Simulation summary

## BeP2 (space group C2/c)
DFT (r2SCAN) results
net magnetic moment: 0.00 μB per atom

## NaNpSe2 (space group R-3m)
r²SCAN+rVV10 shifted to the HSE06 gap results
calculated onset above band gap: 0.35 eV
onset of direct absorption at 10 per μm: 1.76 eV
efficiency of an ideal solar cell 0.5 μm thick by direct absorption: 22.4 %